As1 Pt2 Te1 [P6̄m2] was studied in DFT-r2SCAN, where its tellurium 5s occupation number per atom equals 1.8, its mean energy of the filled tellurium 5s states measured from the Fermi level equals -12.42 eV, its tellurium 5p occupation number per atom equals 4.0 and its mean energy of the filled tellurium 5p states measured from the Fermi level equals -4.77 eV.
Within DFT-r2SCAN, intermetallic TiNiCu [I4mm] is found to have a titanium 3d occupation number per atom of 3.0, a mean energy of the filled titanium 3d states measured from the Fermi level of -2.38 eV, a nickel 3d occupation number per atom of 8.8, a mean energy of the filled nickel 3d states measured from the Fermi level of -2.16 eV, a copper 3d occupation number per atom of 9.6 and a mean energy of the filled copper 3d states measured from the Fermi level of -3.63 eV.
Within DFT-r2SCAN, Bi14 O36 Se5 [C2] is found to have a bismuth 6s occupation number per atom of 1.8, an occupied Bi 6s band center relative to the valence band maximum of -7.91 eV, a bismuth 6p occupation number per atom of 1.3, an occupied Bi 6p band center relative to the valence band maximum of -3.30 eV, a selenium 4p occupation number per atom of 1.4 and an occupied Se 4p band center relative to the valence band maximum of -5.91 eV.
WTeSe [P-3m1] was studied in r2SCAN+rVV10, where its selenium 4p occupation number per atom equals 4.3 and its occupied Se 4p band center relative to the valence band maximum equals -4.05 eV.
strontium manganese gallium germanide (SrMnGa₂Ge) [P4/mmm] was studied in DFT-r2SCAN, where its manganese 3d occupation number per atom equals 5.9, its mean energy of the filled manganese 3d states measured from the Fermi level equals -2.81 eV, its gallium 4s occupation number per atom equals 1.4, its mean energy of the filled gallium 4s states measured from the Fermi level equals -6.43 eV, its gallium 4p occupation number per atom equals 2.2 and its mean energy of the filled gallium 4p states measured from the Fermi level equals -2.89 eV.
Fe2 O9 Sr3 Te1 [P3̄c1] was studied in r2SCAN+U, where its iron 3d occupation number per atom equals 5.7, its occupied Fe 3d band center relative to the valence band maximum equals -5.02 eV, its tellurium 5s occupation number per atom equals 0.7, its occupied Te 5s band center relative to the valence band maximum equals -9.61 eV, its tellurium 5p occupation number per atom equals 1.2 and its occupied Te 5p band center relative to the valence band maximum equals -5.63 eV.
ZnP4O11 [P21/c] was studied in DFT-r2SCAN, where its zinc 3d occupation number per atom equals 10, its occupied Zn 3d band center relative to the valence band maximum equals -2.76 eV, its phosphorus 3p occupation number per atom equals 1.1, its occupied P 3p band center relative to the valence band maximum equals -6.00 eV, its oxygen 2p occupation number per atom equals 4.9 and its occupied O 2p band center relative to the valence band maximum equals -3.18 eV.
Within r2SCAN+rVV10, silver indium bromide (Ag₃InBr₈) [C2/m] is found to have a silver 4d occupation number per atom of 9.7, a mean energy of the filled silver 4d states measured from the Fermi level of -3.15 eV, an indium 5s occupation number per atom of 0.9, a mean energy of the filled indium 5s states measured from the Fermi level of -6.58 eV, an indium 5p occupation number per atom of 1.5 and a bromine 4p occupation number per atom of 5.4.
Within DFT-r2SCAN, CaNiIr2Ga4 [R-3m] is found to have a gallium 4p occupation number per atom of 2.3 and a mean energy of the filled gallium 4p states measured from the Fermi level of -3.96 eV.
intermetallic Ba₂Pt₃CuSn₄ [P4̄m2] was studied in DFT-r2SCAN, where its tin 5s occupation number per atom equals 1.6, its mean energy of the filled tin 5s states measured from the Fermi level equals -7.48 eV, its tin 5p occupation number per atom equals 3.0 and its mean energy of the filled tin 5p states measured from the Fermi level equals -2.92 eV.
Zr4NbN4 [I4/m] was studied in DFT-r2SCAN, where its zirconium 4d occupation number per atom equals 2.6, its mean energy of the filled zirconium 4d states measured from the Fermi level equals -3.55 eV, its niobium 4d occupation number per atom equals 3.8, its mean energy of the filled niobium 4d states measured from the Fermi level equals -2.45 eV, its nitrogen 2p occupation number per atom equals 4.1 and its mean energy of the filled nitrogen 2p states measured from the Fermi level equals -5.24 eV.
Within DFT-r2SCAN, Rb3K2AgF6 [C2/m] is found to have a rubidium 4p occupation number per atom of 6.0, an occupied Rb 4p band center relative to the valence band maximum of -9.16 eV, a potassium 3p occupation number per atom of 6.0, an occupied K 3p band center relative to the valence band maximum of -11.46 eV, a silver 4d occupation number per atom of 10 and an occupied Ag 4d band center relative to the valence band maximum of -0.77 eV.
Within r2SCAN+rVV10, C₆H₁₆N₄O₆ [P2₁/c] is found to have a nitrogen 2p occupation number per atom of 2.7 and an occupied N 2p band center relative to the valence band maximum of -7.38 eV.
Within r2SCAN+rVV10, SrIn4Se7 [Pmn21] is found to have an indium 5s occupation number per atom of 1.0, an occupied In 5s band center relative to the valence band maximum of -5.74 eV, an indium 5p occupation number per atom of 1.6, a selenium 4p occupation number per atom of 4.6 and an occupied Se 4p band center relative to the valence band maximum of -1.89 eV.
Within DFT-r2SCAN, intermetallic La₄ZnSn₈ [Pmm2] is found to have a tin 5s occupation number per atom of 1.4, a mean energy of the filled tin 5s states measured from the Fermi level of -7.04 eV, a tin 5p occupation number per atom of 2.7 and a mean energy of the filled tin 5p states measured from the Fermi level of -2.23 eV.
Within DFT-r2SCAN, Cu1 Dy3 Ge1 Se7 [P6₃] is found to have a dysprosium 5d occupation number per atom of 1.8, a copper 3d occupation number per atom of 9.7, an occupied Cu 3d band center relative to the valence band maximum of -1.80 eV, a germanium 4s occupation number per atom of 1.3, an occupied Ge 4s band center relative to the valence band maximum of -9.74 eV and a germanium 4p occupation number per atom of 2.2.
sodium iridium oxide (NaIrO₃) [Cmcm] was studied in DFT-r2SCAN, where its iridium 5d occupation number per atom equals 6.4, its mean energy of the filled iridium 5d states measured from the Fermi level equals -4.15 eV, its oxygen 2p occupation number per atom equals 4.9 and its mean energy of the filled oxygen 2p states measured from the Fermi level equals -4.18 eV.
Within DFT-r2SCAN, palladium aluminum antimonide (Pd₅AlSb) [P4/mmm] is found to have a palladium 4d occupation number per atom of 9.3, a mean energy of the filled palladium 4d states measured from the Fermi level of -3.20 eV, an aluminum 3p occupation number per atom of 1.9, a mean energy of the filled aluminum 3p states measured from the Fermi level of -4.11 eV, an antimony 5s occupation number per atom of 1.5 and a mean energy of the filled antimony 5s states measured from the Fermi level of -10.39 eV.
Within DFT-r2SCAN, As4 Ge1 Si1 Zn2 [I4̄] is found to have an arsenic 4s occupation number per atom of 1.7, an occupied As 4s band center relative to the valence band maximum of -11.07 eV, an arsenic 4p occupation number per atom of 4.0 and an occupied As 4p band center relative to the valence band maximum of -3.10 eV.
Within DFT-r2SCAN, chromium cobalt arsenide (CrCoAs) [Pnma] is found to have an arsenic 4p occupation number per atom of 3.9 and a mean energy of the filled arsenic 4p states measured from the Fermi level of -5.16 eV.
K₂Co(H₂P₂O₇)₂·2H₂O [P1̄] was studied in r2SCAN+U, where its phosphorus 3p occupation number per atom equals 1.1, its occupied P 3p band center relative to the valence band maximum equals -6.27 eV, its oxygen 2p occupation number per atom equals 5.0 and its occupied O 2p band center relative to the valence band maximum equals -3.95 eV.
Within DFT-r2SCAN, Ge1 Ru5 Si2 Zr2 [P4/mbm] is found to have a germanium 4p occupation number per atom of 2.7, a mean energy of the filled germanium 4p states measured from the Fermi level of -4.09 eV, a silicon 3p occupation number per atom of 2.6 and a mean energy of the filled silicon 3p states measured from the Fermi level of -4.74 eV.
Within DFT-r2SCAN, calcium nickel gallium phosphide (Ca₂Ni₇GaP₃) [I4̄m2] is found to have a phosphorus 3p occupation number per atom of 4.2 and a mean energy of the filled phosphorus 3p states measured from the Fermi level of -4.27 eV.
Ga4SnS7 [Pmn21] was studied in DFT-r2SCAN, where its gallium 4s occupation number per atom equals 1.0, its occupied Ga 4s band center relative to the valence band maximum equals -7.42 eV, its gallium 4p occupation number per atom equals 1.7, its tin 5s occupation number per atom equals 1.9, its occupied Sn 5s band center relative to the valence band maximum equals -4.80 eV and its tin 5p occupation number per atom equals 1.5.